Calculated properties

| Formula | Space group | System | Method | Remark | Result |
|---|---|---|---|---|---|
| film of RhTe (10-10) on V3S (110) | - | - | r2SCAN+rVV10 | - | work of separation 1.79 J/m²; shortest distance across 2.23 Å; contact potential 1.17 eV |
| SnSr2O4 | No. 138 | - | r2SCAN meta-GGA | - | volume 14.9 Å³/atom |
| NbAmRa2O6 | No. 225 | - | r2SCAN meta-GGA | - | sizes of spin moments (with spin-orbit coupling, Am) 5.07 μB; net spin moment (with spin-orbit coupling) 5.82 μB per formula unit |
| Mn2Ge2O7 | No. 12 | - | r2SCAN+U | elastically unstable | elastic constant (C46) -58.5 GPa |
| In4Ti8CN3 | No. 164 | - | r2SCAN meta-GGA | - | states at the Fermi level 0.54 per eV per atom |
| alpha-quartz SiO2 | - | carbon dopant on an oxygen site complexed with a gallium dopant on a silicon site | HSE06 hybrid DFT | C_O–Ga_Si(+1) has rearranged away from the named sites; C_O–Ga_Si can rearrange into a lower defect | binding energy (positive if they attract) (Fermi level at mid-gap) 0.52 eV |
| Ir7Er4Ge6 | No. 229 | - | r2SCAN meta-GGA | 4f levels left out | calculated band gap with spin-orbit coupling 0.00 eV |
| Ti2Ga/SiGe (110) | - | - | r2SCAN with HSE06 band edges | this method failed its lab check | electron barrier 0.50 eV; hole barrier 0.53 eV |